DFT results

Compound  Symmetry  Theory  Result  experiment
F6 Ni1 Sr1  R-3m  r²SCAN+U  crystal density 4.48 g cm⁻³  -
Ga1 Ni1  P213  r²SCAN+rVV10  crystal density 8.81 g cm⁻³; ΔE vs. competing phases -1 meV per atom; E_coh per atom 4.38 eV/atom; DOS at the Fermi level 0.34 per eV per atom  -
Pt1 Sn1 Y1  P-62m  DFT-r2SCAN  crystal density 10.32 g cm⁻³; E_coh per atom 5.35 eV/atom; DOS at the Fermi level 0.381 per eV per atom  -
Be2 I7 Li3  C2/m  r²SCAN+rVV10  crystal density 4.20 g cm⁻³; ΔE vs. competing phases 57 meV per atom; E_coh per atom 2.85 eV/atom  -
As1 K1 Sn1  P63mc  DFT-PBE  crystal density 3.94 g cm⁻³; ΔE vs. competing phases -40 meV per atom; E_coh per atom 2.74 eV/atom  -
BiBrF2  Pmmn  vdW-DF-cx  crystal density 6.36 g cm⁻³  -
alpha-NiS  P63/mmc  DFT-PBEsol  crystal density 5.914 g cm⁻³; mean NN distance 2.340 Å; lattice parameter along the a axis 3.405 Å; lattice parameter c 5.077 Å; mean bond length between the S site and its 6 nearest neighbours 2.340 Å  density 5.5 g/cm³ (NiAs type), a = 3.43, c = 5.34 Å (NiAs type)
Co6 Ge6 Mg1 Y4  Im-3m  DFT-r2SCAN  crystal density 6.86 g cm⁻³; ΔE vs. competing phases 68 meV per atom; E_coh per atom 4.63 eV/atom; DOS at the Fermi level 0.40 per eV per atom  -
Sc2Ni2B3C2  I4/mmm  DFT-r2SCAN  crystal density 4.64 g cm⁻³; E_coh per atom 6.28 eV/atom; DOS at the Fermi level 0.25 per eV per atom  -
cubic HfO2  Fm-3m  DFT-PBE  crystal density 10.56 g cm⁻³; ΔE vs. competing phases 94 meV per atom; E_coh per atom 7.59 eV/atom  density 10.3 g/cm³ (fluorite, high-temperature phase); HfO2 (phase not stated): cohesive energy 7.815 eV per atom (heats of formation)
O4 Si1 Ti1  Cmmm  DFT-r2SCAN  crystal density 4.26 g cm⁻³; ΔE vs. competing phases 142 meV per atom; E_coh per atom 6.48 eV/atom  -
La2Ac  P6/mmm  DFT-PBE  crystal density 7.07 g cm⁻³; ΔE vs. competing phases 19 meV per atom; E_coh per atom 4.03 eV/atom; DOS at the Fermi level 1.60 per eV per atom  -
MgTeO4  P21/c  DFT-r2SCAN  crystal density 5.36 g cm⁻³; ΔE vs. competing phases -53 meV per atom; E_coh per atom 4.33 eV/atom  -
As1 Ge1 Re1  C2/m  DFT-r2SCAN  crystal density 11.42 g cm⁻³; E_coh per atom 4.80 eV/atom; DOS at the Fermi level 0.16 per eV per atom  -
BaPtGe2As  I4mm  DFT-r2SCAN  crystal density 8.39 g cm⁻³; E_coh per atom 4.41 eV/atom; DOS at the Fermi level 0.22 per eV per atom  -
B1 C1 Li1  P63/mmc  r²SCAN+rVV10  crystal density 2.18 g cm⁻³; ΔE vs. competing phases -91 meV per atom; E_coh per atom 5.66 eV/atom  -
Br3 Cl3 Lu1 Sc1  R3  DFT-PBE  crystal density 3.33 g cm⁻³; ΔE vs. competing phases 5 meV per atom; E_coh per atom 4.10 eV/atom  -
CuAu-ordered InGaSb2  P-4m2  DFT-PBEsol  crystal density 5.633 g cm⁻³; mean NN distance 2.706 Å; mean Ga–neighbor distance (4 nearest neighbors) 2.675 Å; mean In–neighbor distance (4 nearest neighbors) 2.801 Å  -
Ba4SnTeS4  I4/mmm  DFT-r2SCAN  crystal density 4.60 g cm⁻³; ΔE vs. competing phases 49 meV per atom; E_coh per atom 4.50 eV/atom  -
Cr1 F5 Na1 Rb2  P4/mmm  r²SCAN+U  crystal density 3.66 g cm⁻³; ΔE vs. competing phases 101 meV per atom  -
LiMgPtGe  F-43m  DFT-r2SCAN  crystal density 8.35 g cm⁻³; ΔE vs. competing phases -8 meV per atom; E_coh per atom 3.86 eV/atom; DOS at the Fermi level 0.28 per eV per atom  -
K1 Mo3 S3  P63/m  DFT-r2SCAN  crystal density 4.68 g cm⁻³; ΔE vs. competing phases -84 meV per atom; E_coh per atom 4.75 eV/atom  -
MnRuO4  P21/c  r²SCAN+U  crystal density 6.12 g cm⁻³  -
Hf2 La1 S6 Tl1  Pmn21  r²SCAN+rVV10  crystal density 6.49 g cm⁻³; ΔE vs. competing phases 0 meV per atom; E_coh per atom 5.66 eV/atom  -